Calculated properties

Calculations on KGe2V3O9 in P63/mmc with r2SCAN+U yield a compression modulus of 105 GPa.

With DFT-r2SCAN, we obtain for Ti3InN in Cmcm, No. 63 a volume-normalized absorption cross section of a small nanosphere in water (400–700 nm) of 16 μm²/μm³ and a volume-normalized absorption cross section of a small nanosphere in water (700–1350 nm) of 5.0 μm²/μm³.